DFT results

rhombohedral CaPd4O8 [#166] by HSE06 hybrid DFT => unit-cell volume (hexagonal axes) 550.8 Å³, number of atoms in the cell 39, volume per atom 14.12 Å³
tetragonal AuCu [#141] by DFT (PBEsol) => cell volume V 114.6 Å³, number of atoms in the cell 8